DFT results

r2SCAN predicts that Li5GaS4 (P21/m) has a largest phonon frequency in the Brillouin zone of 474 cm-1, a maximum longitudinal phonon frequency at the Gamma point of 474 cm-1, a DOS-weighted average phonon frequency ωav of 254 cm-1, a Debye temperature from the mean lattice vibrational frequency of 488 K, a largest frequency gap in the phonon band structure of 0 cm-1 and a zero-point energy of 47.3 meV/atom.
r2SCAN predicts that Ca2CuP (Amm2) has a shortest Cu–P bond length of 2.44 angstrom and a shortest Ca–Cu bond length of 2.95 angstrom.
r2SCAN predicts that Mg5Ag2Ga2 (C2/m) has a worst-axis ρ0λ of 20.0 ×10⁻¹⁶ Ω m².
r2SCAN predicts that α-Nb2C (Pnma) has a bulk modulus K of 238 GPa.
r2SCAN+rVV10 gives MnRhAsO (P4/nmm) a magnetization M of 0.00 μB per atom.
r2SCAN+rVV10 predicts that La4YSe5 (I4/m) has a modulus of elasticity in shear of 34.6 GPa, a Young's modulus of elasticity of 90.4 GPa, a Poisson's ratio ν of 0.31, a ρ of 6.35 g/cc, a bulk modulus B of 77.8 GPa and a Ranganathan–Ostoja-Starzewski anisotropy index of 3.9.
r2SCAN+rVV10 predicts that KVS3 (P21/m) has an ε1 at 633 nm of 8.7 and an ε2 at 633 nm of 5.5.
HSE06 predicts that Tb2GeTaN5 (Cmc21) (remark: 4f levels left out) has a calculated smallest valence-to-conduction band separation at the same k-point of 1.39 eV, a calculated band gap with SOC of 1.06 eV and a calculated Eg^dir (with SOC) of 1.37 eV.
r2SCAN predicts that SrBiO2I (Cmcm) has a dimensionless Fröhlich coupling strength for electrons of 2.66, an electron polaron binding energy of 90 meV, a hole Fröhlich coupling constant of 4.55, a polaron binding energy Ep (holes) of 165 meV and a mean polar LO phonon energy of 34 meV.
r2SCAN+rVV10 gives Zr2GaTe (Cmcm) a Vzz(Ga) of 1.75 ×10²¹ V/m², a quadrupole asymmetry parameter for gallium of 0.09, an abs(CQ) for Ga of 7.25 MHz, a highest nuclear quadrupole resonance frequency of gallium of 3.63 MHz, a Vzz(Te) of 7.82 ×10²¹ V/m² and a quadrupole asymmetry parameter for tellurium of 0.04.
r2SCAN with spin–orbit coupling predicts that Sr3SnSe4 (Pmm2) (remark: The undoped crystal's own electrons and holes change the coefficient by 10 μV/K or more up to 10¹⁸ per cm³ at 900 K, and the second set's often at heavier doping and lower temperature too. Those values hang on the gap, and on giving electrons and holes the same relaxation time. r2SCAN usually makes a gap too narrow. HSE06 gives these bands a gap of 0.98 eV) has a 600 K thermoelectric power (TEP) without doping of -79 μV/K and a 900 K thermoelectric power (TEP) without doping of -56 μV/K.
r2SCAN with spin–orbit coupling predicts that TiNi14Zn (P4/mmm) has a m_orb(Ti) for M ∥ c of -0.005 μ_B and a mL(Ti) with spins along the a direction of -0.007 μ_B.
r2SCAN gives Cu2VTe3 (C2/m) a worst-axis ρ0λ of 89.3 ×10⁻¹⁶ Ω m² and a spin polarization of the current of -13 %.
r2SCAN gives Ta2TcOs (Fm-3m) a volume of 15.9 Å^3/atom.
r2SCAN+rVV10 gives a cubic CdSe(100)/cubic ZnGa2O4(100) stack, lattice match 2 a smallest cross-interface atomic separation of 2.29 angstrom and an interface dipole potential step ΔV of 0.780 eV.
HSE06 predicts that RbZnPuTe3 (Cmcm) has a calculated smallest valence-to-conduction band separation at the same k-point of 1.81 eV.
r2SCAN gives Sc4Mo2Ge3C3 (C2/c) a Sc 3d electron count per atom (filled states) of 1.8, a mean energy of the filled scandium 3d states measured from the Fermi level of -2.71 eV, a Mo 4d electron count per atom (filled states) of 5.1, a mean energy of the filled molybdenum 4d states measured from the Fermi level of -3.24 eV, a Ge 4s electron count per atom (filled states) of 1.5 and a mean energy of the filled germanium 4s states measured from the Fermi level of -8.73 eV.
r2SCAN predicts that Mn2ZrSe4 (P4122) has a shortest Mn–Se bond length of 2.50 angstrom and a shortest Zr–Se bond length of 2.64 angstrom.
r2SCAN predicts that Fr3CrH6 (Fm-3m) has a Cr spin moment magnitude (with SOC) of 2.18 μ_B.
HSE06 with spin–orbit coupling gives conduction electrons in Li4Sr3Si2N6 (C2/m) a Seebeck coefficient S at T = 300 K and doping concentration 1e+18 cm⁻³ of -514 μV/K, a Seebeck coefficient S at T = 300 K and doping concentration 1e+19 cm⁻³ of -317 μV/K, a Seebeck coefficient S at T = 300 K and doping concentration 1e+20 cm⁻³ of -133 μV/K and a Seebeck coefficient S at T = 300 K and doping concentration 1e+21 cm⁻³ of -31 μV/K.
r2SCAN predicts that ordered LaGa0.5Al0.5 (P21/m) has a formation energy per atom of -0.56 eV/atom.
r2SCAN with HSE06 band edges gives a N-on-Br antisite (N_Br) in Li6NBr3 (Ibca) (Wyck. 8e, frac. coords [0, 0.25, 0.14]) (remark: further charges may be stable) a N_unpaired (q = 0) of 2, a N_unpaired (q = -1) of 1 and a N_unpaired (q = -2) of 0.00.
r2SCAN+U gives Eu2SnS4 (Pbam) a mean Eu spin magnetic moment including the spin polarization it induces of 6.97 μ_B.
r2SCAN+U gives FeSb3(PO4)6 (R3) a shortest P–O bond length of 1.48 angstrom, a shortest Sb–O bond length of 1.96 angstrom and a shortest Fe–O bond length of 1.97 angstrom.